Calculated properties

Q: What does HSE06 give for InSn4As5 in R3m?
A: The calculated smallest direct gap is 0.75 eV, the bandgap calculated with spin–orbit coupling (SOC) is 0.61 eV and the calculated lowest direct bandgap including spin-orbit interaction is 0.70 eV.

Task: estimate the r2SCAN result for K2MgRuH6 in P-3m1 (at 300 K).
Answer: v_median of heat carriers along the axis of largest κ 4.8 km/s

Q: What does r²SCAN with HSE06 band edges give for V_{Ga} in Na8Ga2O7 in P2_1/c (site 4e at 0.19 0.72 0.15, in the growth that favours it most) (remark: further charges may be stable)?
A: The formation energy ΔE_f with the Fermi level at the center of the bandgap is 2.93 eV.

Task: estimate the r2SCAN result for Sc5Ga2 in Ibam.
Answer: magnetic moment at the Ga site -0.05 μ_B

Task: estimate the r²SCAN+rVV10 result for Ba2NdInS5 in Cmc2_1.
Answer: electron effective mass along a 0.21 m_e, electron effective mass along [001] 0.39 m_e and m_e* along b 0.66 m_e

Q: What does r2SCAN give for CuZn3 in P6_3/mmc?
A: The L* (CIELAB colour) is 80, the CIELAB a* is -7, the CIELAB b* is -10 and the CIELAB chroma C* is 12.

Q: What does HSE06 give for Cs2PuS3 in P2_1/m?
A: The calculated bandgap energy is 1.62 eV.

Task: estimate the r²SCAN+rVV10 with HSE06 band edges result for the monolayer PdS2/NbSe2 interface (remark: this method failed a lab check: a barrier's change between two contacts, against spectra).
Answer: electron Schottky barrier 1.49 eV and hole Schottky barrier 0.747 eV

Q: What does r²SCAN+U give for PtCrTaO6 in P42nm?
A: The second-order elastic constant C11 is 297 GPa, the second-order elastic constant C12 is 232 GPa, the second-order elastic constant C13 is 178 GPa, the second-order elastic constant C33 is 453 GPa, the second-order elastic constant C44 is 108 GPa and the second-order elastic constant C66 is 235 GPa.

Q: What does r2SCAN give for SrRu4Ge6 in I-42m?
A: The ρ × λ (worst axis) is 113 ×10⁻¹⁶ Ω m².

Task: estimate the GFN1-xTB (tight binding) result for GeSiC2 in R3m (+1% uniaxial strain along [0001]).
Answer: elastic strain energy 1.422 meV atom⁻¹ and uniaxial stress σ (positive in tension) 3.696 GPa

Q: What does PBEsol give for Pb_{Sc} in a sheet of Sc2Se3 (1 in 14) (remark: doubtful)?
A: The valence band maximum below the vacuum level is 6.14 eV.

Q: What does HSE06 give for Na3Ga(HPO4)(PO4)(OH) in C2/m?
A: The optical dielectric constant is 2.36, the refractive index is 1.53, the birefringence magnitude is 0.032, the below-gap reflectance is 0.045 and the electronic polarizability is 14.3 Å³ per formula unit.

Task: estimate the r2SCAN result for Al8SbAs7(100) surface in F-43m (terminated by half a layer of Al over 4 As, from the bulk band edges).
Answer: surface electron affinity (EA) 4.15 eV

Q: What does r2SCAN give for ScZr6Ti2 in C2/c?
A: The calculated bandgap energy is 0.00 eV.

Task: estimate the HSE06 result for a nearest-neighbor B_{N}–B_{N} pair in h-BN (remark: shallow levels aren't counted).
Answer: q_max (most positive stable charge) 1 e and lowest stable charge state -2 e

Task: estimate the r2SCAN result for Th2In in I4/mcm (remark: metallic, and in good metals electrons carry most of the heat).
Answer: bulk modulus divided by modulus of rigidity 2.43, longitudinal elastic wave velocity (v_l) 3.19 km/s, transverse sound velocity 1.64 km/s, Debye-averaged speed of sound 1.84 km/s, Debye temperature (Θ_D) 175 K and κ_L,min 0.37 W/m-K

Task: estimate the r²SCAN+rVV10 result for orpiment (As2S3) in P21/c (at 600 K).
Answer: cubic force at classical thermal amplitudes (% of harmonic) 22, % of heat-carrying phonon scattering from 4ph processes 15 and percentage contribution of tunneling to thermal conductivity 10

Task: estimate the r2SCAN result for FeNi2Pt8 in C2/m.
Answer: volume dependence of the magnetic moment, ∂ln m/∂ln V 0.83 and K 243 GPa

Task: estimate the r²SCAN+rVV10 result for Na2HfI6 in R-3.
Answer: m_h* (ab plane) 1.9 m_e and hole effective mass along the c axis 0.39 m_e

Q: What does r²SCAN+rVV10 give for In8SnBi6 in R-3?
A: The DOS(E_F) (with SOC) is 0.47 per eV per atom.

Task: estimate the r2SCAN result for BaLaPd2Sn4 in Amm2.
Answer: La NQCC (absolute value) 21.5 MHz and highest ν_NQR(La) 4.39 MHz

Q: What does r2SCAN give for La6MgCu in I4/mmm?
A: The La 5d partial density of states at the Fermi level per eV per La atom is 1.01, the La 4f partial density of states at the Fermi level per eV per La atom is 0.10 and the Cu 3d partial density of states at the Fermi level per eV per Cu atom is 0.18.

Task: estimate the r2SCAN result for MgRh2SnO6(0001) surface in R3 (terminated by Rh over 3 O and Mg).
Answer: work function 5.66 eV

Task: estimate the r2SCAN result for CaCuAuGe2 in I-4m2.
Answer: DOS(E_F) (with SOC) 0.30 per eV per atom

Task: estimate the r2SCAN result for Pd2RhSe4 in P-1.
Answer: EFG tensor eigenvalue V_zz for Rh 2.98 ×10²¹ V/m² and Rh-site field-gradient asymmetry parameter 0.75

Task: estimate the HSE06 result for Tl3TmBi2Se6 in C2/m (remark: 4f levels left out).
Answer: calculated smallest direct gap 1.61 eV

Task: estimate the r2SCAN result for Y5RhPt2 in Pbam.
Answer: ħω_p (intraband, unscreened) 2.46 eV, lowest bare plasma energy over all polarisations 2.16 eV, lowest plasmon energy 11.94 eV, localized surface plasmon resonance quality factor −ε_1/ε_2 at 633 nm 0.25, opaque-surface solar absorptance α_sol 44 % and VLT (10 nm film) 35 %

Task: estimate the r2SCAN result for Rb4V6O12(TeO6)(TeO3)2 in R-3c.
Answer: EFG tensor eigenvalue V_zz for V -3.66 ×10²¹ V/m², V-site field-gradient asymmetry parameter 0.85, V NQCC (absolute value) 4.60 MHz and highest ν_NQR(V) 0.910 MHz

Q: What does PBEsol give for V4Mo in R-3m (at 4 GPa)?
A: The minimum optical phonon frequency ω_min at the Γ point (imaginary modes negative) is 217.1 cm-1.

Task: estimate the r2SCAN result for SrMg2SnGe in I4mm.
Answer: Sr 4d partial density of states at the Fermi level per eV per Sr atom 0.26, Sn 5s partial density of states at the Fermi level per eV per Sn atom 0.044, Sn 5p partial density of states at the Fermi level per eV per Sn atom 0.34, Ge 4s partial density of states at the Fermi level per eV per Ge atom 0.043 and Ge 4p partial density of states at the Fermi level per eV per Ge atom 0.28

Q: What does r2SCAN give for double perovskite Gd2MgIrO6?
A: The volume per atom is 11.7 Å^3/atom.